First-principles data

Crystal, Symmetry, Functional, Remark, Result
W3Te4, P63/m, r²SCAN, -, cell volume 342.6 Å³; number of atoms in the cell 14
K3P, No. 194, BLYP, -, volume of the conventional unit cell 302.7 Å³; number of formula units Z 2; volume per atom 37.84 Å³
Pb4Sn2Ta2O13, No. 44, r²SCAN, -, unit cell volume 600.6 Å³; number of formula units Z 2
As2Se3, No. 12, PBEsol+D3, -, cell volume (20 atoms) 439.4 Å³
TaWPt2, No. 123, r²SCAN, -, cell volume (Z = 1) 62.68 Å³; volume per atom 15.67 Å³
Au2Cd3, No. 164, HSE03, -, unit cell volume 107.8 Å³; number of formula units Z 1
VOCl, No. 59, rev-vdW-DF2, -, cell volume V 97.11 Å³; number of formula units Z 2
Sc3Ag3Te2Se4, No. 12, PET-OMat-S (machine-learned potential), -, conventional cell volume (Z = 2) 567.2 Å³
WO3, P4/nmm, PET-OMat-S (machine-learned potential), doubtful, unit cell volume 114.8 Å³; number of atoms in the cell 8
Pd3Sn, No. 194, GGA-PBEsol, -, cell volume 125.5 Å³; number of formula units Z 2
Ag2HgSiSeTe3, No. 8, PET-MAD-S 1.6+D3(BJ) (machine-learned potential), -, unit-cell volume 470.6 Å³; number of atoms in the cell 16
AgAu4, No. 87, r²SCAN, -, unit cell volume (10 atoms) 174.7 Å³; volume per atom 17.47 Å³